{"formula": "epsilon-silver vanadium oxide", "xc": "r²SCAN with HSE06 band edges", "p type limit above valence band [eV]": 1.04, "n type limit below conduction band [eV]": -0.43}
{"formula": "Ca4GeN4", "sg": "P2_1/c, No. 14", "xc": "r²SCAN with HSE06 band edges", "p type limit above valence band [eV]": 0.82, "n type limit below conduction band [eV]": -0.64}
{"formula": "Bi3GaS6", "sg": "Cmc2_1, No. 36", "xc": "r²SCAN+rVV10 with HSE06 band edges", "p type limit above valence band [eV]": 0.79, "n type limit below conduction band [eV]": 0.49}
{"formula": "Bi2Te2O5(TeO3)2", "sg": "P2_1/c, No. 14", "xc": "r²SCAN with HSE06 band edges", "p type limit above valence band [eV]": 1.56, "n type limit below conduction band [eV]": 1.32}
{"formula": "Mg5CdO6", "sg": "C2/m, No. 12", "xc": "r²SCAN with HSE06 band edges", "p type limit above valence band [eV]": 0.17, "n type limit below conduction band [eV]": 1.32}